{"compound": "rhombohedral Bi₆Ag₃PtNi₂", "space_group": "#148", "system": "biaxially strained by +1% in the (0001) plane", "method": "r2SCAN", "lowest zone-center optical phonon frequency (negative if imaginary) [cm^-1]": 54.21}
{"compound": "film of Sr(101̄0) on Cs₂O(0001)", "method": "r²SCAN+rVV10", "minimum atom–atom distance between film and substrate [angstrom]": 4.54, "interface dipole [eV]": 1.09}